First-principles data

## As3Ga3InP [R3m], +2% axial strain in the [1-100] direction
r2SCAN meta-GGA results
energy relative to the unstrained structure: 3.168 meV/atom
σ (uniaxial, tension positive): 2.158 GPa

## Ag25Bi3O18 [P-3], gap: own, wavelength: 248, period: 100, width: 30, height: 150
Meep, on r²SCAN+rVV10 results
extinction ratio of the wire grid at 248 nm: 24.4 dB
WGP transmission T (λ = 248 nm): 44 %

## Al2Ir2NiPt [P4mm], in the Co2PtNiAl2 lattice
DFT (PBEsol) results
lowest Γ-point phonon frequency excluding acoustic modes (imaginary reported as negative): 108.4 1/cm

## hexagonal InNi3
PBEsol+DMFT results
largest long-lived d-shell local moment in the paramagnetic state: 0.182 μB
max. d-shell μ_inst: 1.003 μB
quasi-particle mass in units of the bare band mass: 1.871

## Cl6LiNaRu [P-31c]
r2SCAN meta-GGA results
energy separation to the next valence band of the same spin: 0.00 eV

## NaBaP [P-62m], holes
HSE06 + spin-orbit coupling results
largest ratio of power factor to scattering time at 300 K: 4.4 ×10¹⁰ W/(m K² s)
largest ratio of power factor to scattering time at 600 K: 17 ×10¹⁰ W/(m K² s)
largest ratio of power factor to scattering time at 900 K: 32 ×10¹⁰ W/(m K² s)

## CrFeLa2O6 [P2_1/c]
r²SCAN+U results
density: 6.66 g/cm^3
ΔE vs. competing phases: 4 meV/atom

## BCo2Ga2Sr [P4/mmm]
r2SCAN meta-GGA results
resistivity–mean free path product along the worst axis: 80.7 ×10⁻¹⁶ Ω m²

## FeGaGe [Fddd]
r2SCAN meta-GGA results
Ge 4s orbital occupancy per atom: 1.5
DOS-weighted average of E − EF over occupied Ge 4s states: -8.79 eV
Ge 4p orbital occupancy per atom: 2.7
DOS-weighted average of E − EF over occupied Ge 4p states: -4.26 eV

## Au2AgAl [I4/mmm]
r2SCAN meta-GGA results
Au 5d orbital occupancy per atom: 9.7
DOS-weighted average of E − EF over occupied Au 5d states: -5.12 eV
Ag 4d orbital occupancy per atom: 9.8
DOS-weighted average of E − EF over occupied Ag 4d states: -5.08 eV
Al 3p orbital occupancy per atom: 2.6
DOS-weighted average of E − EF over occupied Al 3p states: -4.16 eV

## Ba5OS4 [I4]
r²SCAN+rVV10 results
mean phonon frequency ⟨ω⟩ for Ba atoms: 88 1/cm
mean phonon frequency ⟨ω⟩ for O atoms: 199 1/cm
mean phonon frequency ⟨ω⟩ for S atoms: 183 1/cm

## IrO6Y3 [R-3], H(i) defect
r²SCAN, against HSE06's band edges results
donor level below the CBM: 2.14 eV
depth of the defect's deepest level from the nearer band edge: 1.71 eV
defect acceptor level above the valence band edge: 1.71 eV
formation energy of H_i⁺ at the VBM: 0.26 eV

## As2MgTe4 [R-3m]
r²SCAN+rVV10 results
exfoliation energy (E_exf): 20.3 meV Å⁻²
E_exf per atom: 42 meV/atom
monolayer IP: 5.08 eV

## amorphous Si64C29O7 at 2.610 g/cm³
r2SCAN meta-GGA results
remark: a learned potential made the glass
total dielectric constant (electronic + ionic): 14.476

## Mg5Pd6Sn(001) surface [P2/m], 13.2-Å-thick slab
r2SCAN meta-GGA results
computed band gap: 0.00 eV

## Bi2KNa2Rb3 [P3m1], at a temperature of 300 K
r²SCAN+rVV10 results
wavenumber below which modes carry 50% of the heat in a polycrystal with 100 nm grains: 29 1/cm
wavenumber below which modes carry 90% of the heat in a polycrystal with 100 nm grains: 57 1/cm

## As2CaO8Pt [C2/m], -1% equibiaxial strain in (001)
r2SCAN meta-GGA results
lowest Γ-point phonon frequency excluding acoustic modes (imaginary reported as negative): 37.29 1/cm
mean clamped-ion dielectric constant: 3.957
long-wavelength refractive index n∞ averaged over polarisation directions: 1.989

## Ni6Si4Y [P-6m2]
r2SCAN meta-GGA results
elastic shear modulus: 80 GPa
Young's modulus E: 211 GPa

## Co5IrNi [Cmmm], +3% biaxial strain in (100), no Poisson relaxation
DFT (PBEsol) results
total magnetic moment per atom: 1.27 μB/atom

## HgNi2Pt8Zn [I4/mmm]
DFT (PBEsol) results
ΔE_mix vs. P4/mmm Pt4NiZn and P4/mmm Pt4NiHg: 11.19 meV/atom
isotropic Poisson ratio (VRH): 0.359
aggregate compressional wave velocity VP: 4.280 km/s
polycrystalline shear wave velocity: 2.006 km/s
Debye temperature derived from elastic moduli: 275.9 K

## AlO8Sr4Ta [Cmmm]
r2SCAN meta-GGA results
mean force-constant self-term for Sr: 124 N/m
mean force-constant self-term for Al: 281 N/m
mean force-constant self-term for Ta: 567 N/m
mean force-constant self-term for O: 189 N/m

## titanite-type CaO5Si2
r2SCAN meta-GGA results
electron polaron coupling constant α: 1.91
polaron binding energy E_pol (electron): 176 meV
electron polaron mass: 0.68 m0
valence-band Fröhlich constant: 4.96
hole polaron binding energy: 484 meV
averaged LO-phonon energy ELO: 89 meV

## ZnFeRhO4 [Imma], at 600 K
r²SCAN+U results
wavenumber below which modes carry 50% of the heat in a polycrystal with 100 nm grains: 86 1/cm
wavenumber below which modes carry 90% of the heat in a polycrystal with 100 nm grains: 238 1/cm

## Ta6W [R-3]
r2SCAN meta-GGA results
atomic volume: 17.7 Å3/atom

## AuCu3Ge [Cmcm]
r2SCAN meta-GGA results
Cu 3d partial density of states at the Fermi level per eV per Cu atom: 0.10
Au 5d partial density of states at the Fermi level per eV per Au atom: 0.084
Ge 4s partial density of states at the Fermi level per eV per Ge atom: 0.072
Ge 4p partial density of states at the Fermi level per eV per Ge atom: 0.46

## vanadium digermanide [P6_222]
DFT (PBEsol) results
reflectance R at λ = 589 nm: 50.20 %
index of refraction at 589 nm: 4.044
index of refraction at 193 nm: 1.290
imaginary part of the refractive index at 193 nm: 3.325

## Y5ScIr3Pd3 [Imm2]
HISS results
mean density of states in a window of roughly ±0.4 eV centred on EF: 0.382 states/eV per atom

## β-ruthenium tetraphosphide, Ge(P) defect, Wyckoff 2i, x = 0.21, y = 0.7, z = 0.88, growth conditions giving the defect its lowest formation energy
r²SCAN with HSE06 band edges results
E_form (EF at midgap): 0.88 eV

## BeTe4Zn3 [I-42m]
r²SCAN0 results
computed band gap: 3.61 eV

## Ag8GeS6 [Pmn2_1]
HSE06 hybrid DFT results
computed smallest valence-to-conduction band separation at the same k-point: 1.20 eV
computed band gap with SOC: 1.14 eV
measured: Ag8GeS6 (Pna21): band gap = 1.39 eV (single crystal, photocurrent quantum yield spectra); Ag8GeS6 (α''): band gap = 1.39 eV (293 K, photoconductivity red edge)

## AgCuSn2Te4 [Fmm2]
r²SCAN+rVV10 results
DOS at EF with SOC: 0.19 per eV per atom

## amorphous ZrO2-WO3-Ta2O5 (molar ratio 72.6:22.1:5.3)
r2SCAN meta-GGA results
remark: a learned potential made the glass
total dielectric constant (electronic + ionic): 22.598